First-principles data

PBE gives Br1 Re3 S4 (P1̄, triclinic) a unit cell volume (16 atoms) of 400.3 Å³.

PBE predicts that S1 Sc1 Se1 (Immm, orthorhombic) has a volume of the unit cell (12 atoms) of 244.0 Å³.

r2SCAN+rVV10 predicts that Ge2 Te5 Tl4 (P1̄, triclinic) has a cell volume V (Z = 2) of 763.8 Å³.

r2SCAN+rVV10 gives As2 C2 Ca1 (Pm, monoclinic) a conventional cell volume of 1045 Å³ and a number of formula units Z of 12.